rhombohedral Ti₂AlC in R3̄m; PBEsol+DMFT; electronic specific heat coefficient C_el/T: 3.456 mJ/(mol K²); vs experimental value: Ti2AlC (MAX phase, P63/mmc): Sommerfeld coefficient 4.6 mJ/(mol K²) (low-temperature heat capacity)
CsVS3 in P-1; PBEsol+DMFT; electronic specific heat coefficient C_el/T: 21.085 mJ/(mol K²)
monoclinic Co₂RuAl₂ in C2/m; PBEsol+DMFT; electronic specific heat coefficient C_el/T: 49.935 mJ/(mol K²)
orthorhombic LiMoPO in Pmma; PBEsol+DMFT; electronic specific heat coefficient C_el/T: 12.372 mJ/(mol K²)
hexagonal Ti₃Co₁₃ in P6̄m2, at 16 GPa; PBEsol+DMFT; electronic specific heat coefficient C_el/T: 99.44 mJ/(mol K²)
tetragonal RbCuCl₃(100) surface in I4/mcm, 3.5 Å film; PBEsol+DMFT (remark: doubtful: the k-mesh, or the interpolation on it, may be too coarse); electronic specific heat coefficient C_el/T: 4.870 mJ/(mol K²)
alpha-MoB₂ in P6/mmm, -1.5% biaxial strain in the (11-20) plane; PBEsol+DMFT; electronic specific heat coefficient C_el/T: 3.930 mJ/(mol K²); vs experimental value: unstrained MoB2 (phase not stated): Sommerfeld coefficient 3.39 mJ/(mol K²)
orthorhombic MoWRh₂Co₄ in Amm2; PBEsol+DMFT; electronic specific heat coefficient C_el/T: 30.856 mJ/(mol K²)
monoclinic TcPdO₄ in P2₁/c, +1.5% biaxial strain in the (001) plane; PBEsol+DMFT; electronic specific heat coefficient C_el/T: 14.880 mJ/(mol K²)
monoclinic Fe₂Pt₄SeS₃ in Cm; PBEsol+DMFT; electronic specific heat coefficient C_el/T: 18.48 mJ/(mol K²)
orthorhombic Ru₃CuZn₄ in Cmcm; PBEsol+DMFT; electronic specific heat coefficient C_el/T: 30.776 mJ/(mol K²)
LiTiTe2 in P-3m1, (10-10) surface, 10.1 Å film; PBEsol+DMFT; electronic specific heat coefficient C_el/T: 19.076 mJ/(mol K²)
tetragonal Ta₄Mo in I4/m; PBEsol+DMFT; electronic specific heat coefficient C_el/T: 13.095 mJ/(mol K²)
orthorhombic NbRh₂Zn in Fmmm; PBEsol+DMFT; electronic specific heat coefficient C_el/T: 3.700 mJ/(mol K²)
orthorhombic PdAu in Pmma; PBEsol+DMFT; electronic specific heat coefficient C_el/T: 1.362 mJ/(mol K²)
hexagonal Ti₂Te in P6₃/mmc; PBEsol+DMFT; electronic specific heat coefficient C_el/T: 5.751 mJ/(mol K²)